First-principles data

zinc-blende GeSi in F-43m, interstitial Ge, in the growth that favours it most | r2SCAN with HSE06 band edges | formation energy with Fermi level in mid gap: 3.83 eV
LiScSeTe in R3m, No. 160 | GGA-PBEsol | formation energy: -1.39 eV/atom
ZnO (11$\bar{2}$0) (wurtzite structure) with a CoAl (110) overlayer | r2SCAN+rVV10 | spacing: 1.81 Å
ZnTe in F-43m, Te on Zn's site | r2SCAN+rVV10 with HSE06 band edges | emission width at 300 K (hole capture at charge -1): 0.38 eV
Fe4SnAs12 in Im-3, 119Sn Mössbauer spectrum | r²SCAN | isomer shift against CaSnO3 or SnO2 (Sn): 3.45 mm/s | quadrupole splitting (Sn): 0.00 mm/s
AgBi$_2$SbTe$_4$ in P2/m, No. 10 | r2SCAN+rVV10 | colour CIELAB (L*): 89 | colour CIELAB (a*): 0.00 | colour CIELAB (b*): -2 | colour CIELAB (C*): 2
PbAl$_2$S$_4$ in Cccm, No. 66, 300 K | r²SCAN | lattice thermal conductivity (a): 2.7 W/(m K) | lattice thermal conductivity (b): 0.52 W/(m K) | lattice thermal conductivity (c): 0.53 W/(m K)
Ti$_3$Ir$_2$Au in P4/mmm, No. 123 | r²SCAN (remark: metallic, and in good metals electrons carry most of the heat) | bulk over shear modulus: 2.50 | longitudinal sound speed: 4.85 km/s | transverse sound speed: 2.48 km/s | mean sound speed: 2.77 km/s | Debye temperature: 330 K | minimum lattice thermal conductivity: 0.87 W/(m K)
Y$_6$ScZn$_2$ in C2/m, No. 12 | r²SCAN | states at the Fermi level per eV per atom of its element (Y 4d): 0.85 | states at the Fermi level per eV per atom of its element (Sc 3d): 1.02 | states at the Fermi level per eV per atom of its element (Zn 3d): 0.011
CaPt2Sb2 in P21/m | r²SCAN | field gradient Vzz (Ca): 2.69 ×10²¹ V/m² | field gradient's asymmetry (Ca): 0.63 | quadrupole coupling size (Ca): 2.66 MHz | highest NQR line (Ca): 0.545 MHz
In$_2$Ga$_5$As$_5$Sb$_2$ in R3m, No. 160 | SevenNet-0 (machine-learned potential) | formation energy: -0.24 eV/atom
defect chalcopyrite cadmium indium telluride | r²SCAN | formation energy: -0.51 eV/atom